Calculated properties

Ir1 Ni5 in P-62m
functional: DFT (PBEsol)
current weighted mean free path at 300 K: 11 nm
currents spin polarisation towards the majority: 63 %

As2 Mn1 V1 in P-3m1
functional: r2SCAN meta-GGA
states at the Fermi level per eV per atom of its element (V 3d): 0.71
states at the Fermi level per eV per atom of its element (Mn 3d): 0.30
states at the Fermi level per eV per atom of its element (As 4s): 0.020
states at the Fermi level per eV per atom of its element (As 4p): 0.16

Nb13 Ru3 in Amm2
functional: r2SCAN meta-GGA
colour CIELAB (L*): 84
colour CIELAB (a*): 0.00
colour CIELAB (b*): 4
colour CIELAB (C*): 4

Au4 Rh1 Y5 in P4/mmm
functional: HSE06 hybrid DFT
density of states within about 0.2 eV of the Fermi level: 0.501 states/eV per atom

Co1 Fe4 Ni3 in P4mm, (100)-plane biaxial strain: +2%
functional: MACE-MPA-0 (machine-learned potential)
volume: 12 Å³/atom

tetragonal PbVO₃, temperature: 300 K
functional: r²SCAN+U
cubic forces at classical thermal displacements percent of harmonic: 17
four phonon percent of heat carrying phonons scattering: 9
tunnelling percent of conductivity: 2

Ca5 Fe1 Mn7 O24 Sr3 in Cm
functional: r²SCAN+U
field gradient Vzz (Fe): 0.49 ×10²¹ V/m²
field gradient's asymmetry (Fe): 0.26

Pt₂B (0001)/t-HfO₂ (001) stack
functional: r²SCAN+rVV10
shortest distance across: 2.09 Å
interface dipole: 0.53 eV

C1 Cs3 O8 V1 in Cm
functional: r2SCAN meta-GGA
electron Frohlich coupling: 13.4
hole Frohlich coupling: 27.1
mean longitudinal polar phonon: 24 meV

B2 Cu2 S3 Se1 in Pc, ε_[100] = +3%, uniaxial
functional: HSE06 hybrid DFT
calculated smallest direct gap: 2.683 eV
median energy of the optical transitions: 6.614 eV

Pt1 Tl2 in I4/mcm
functional: r2SCAN meta-GGA
resistivity times mean free path along worst axis: 21.8 ×10⁻¹⁶ Ω m²

MnPt2Cu6 in C2/m
functional: r2SCAN meta-GGA
log moment slope with log volume: 0.35
hydrostatic bulk modulus: 175 GPa

As1 In7 P6 in C2, neutral In vacancy defect (VIn) (site 1 of 4), 28 atoms/cell
functional: r2SCAN meta-GGA
mean outward shift of the defect site's first shell of neighbours: -0.251 Å
largest shift of a host atom: 0.410 Å

Zn5Al in Amm2
functional: r2SCAN meta-GGA
mean Bader charge (Zn): -0.13 e
mean Bader charge (Al): 0.64 e

Ba3FeRu2O9 in P63/mmc, at 300 K
functional: r²SCAN+U
remark: metallic, and in good metals electrons carry most of the heat; the lattice part leaves out scattering by electrons, so may be too high
lattice thermal conductivity: 3.7 W/(m K)
isotopically pure lattice thermal conductivity: 3.7 W/(m K)
lattice thermal conductivity in 100 nm grains: 2.8 W/(m K)
lattice thermal diffusivity: 1.4 mm²/s
isochoric heat capacity: 2.54 MJ/(m³ K)
heat capacity weighted anharmonic linewidth percent of frequency: 2.0

F6 In1 Ir1 in C2/m
functional: r²SCAN+rVV10
electrons per atom (filled shells, In 5s): 0.4
band centre from the valence band top (filled shells, In 5s): -7.60 eV
electrons per atom (filled shells, In 5p): 0.5
band centre from the valence band top (filled shells, In 5p): -6.37 eV
electrons per atom (filled shells, Ir 5d): 6.9
band centre from the valence band top (filled shells, Ir 5d): -1.85 eV

Au1 Fe1 in P4/nmm
functional: PBEsol+DMFT
largest lasting moment of a d shell in the paramagnet: 2.325 μB
largest instantaneous moment of a d shell: 2.626 μB

P63/mmc La(0001) on P3121 BaZnO2(10-10)
functional: r²SCAN+rVV10
remark: this method failed a lab check: work of separation
work of separation: 2.66 J/m²

Hf2Pt2InSb in I-42d
functional: mBEEF
remark: doubtful: it includes the strain energy of another functional's geometry
formation energy: -1.1 eV/atom

YCuS2 in Pnma, Zr on Y's site
functional: HSE06 hybrid DFT
transition level above valence band (+1/0): 1.80 eV
transition level below conduction band (+1/0): 0.86 eV
transition level above valence band (0/-1): 2.52 eV
transition level below conduction band (0/-1): 0.15 eV

Ag1 Au3 Ni2 in P4/mmm
functional: AM05
remark: doubtful: it includes the strain energy of another functional's geometry
formation energy: 0.1 eV/atom

AgCu2SbO4 in Amm2
functional: r²SCAN+rVV10
formation energy: -0.9 eV/atom

In1 Lu1 S2 in R-3m, temperature: 300, bands: hse06, carriers: electrons, doping: 19
functional: perturbation theory (r²SCAN)
electronic permittivity, as AMSET was given it: 8.0

SrSeO4 in P21/c, O vacancy, site 4e at 0.41 0.22 0.12
functional: r²SCAN with HSE06 band edges
remark: further charges may be stable
unpaired electrons (charge +2): 0.00
unpaired electrons (charge +1): 1
unpaired electrons (charge 0): 0.00